Simulation summary

Au6ZnSn2 (Cmmm, no. 65) by DFT (r2SCAN) => occupation n_5p per Sn atom 2.7, mean energy of the filled tin 5p states measured from the Fermi level -3.86 eV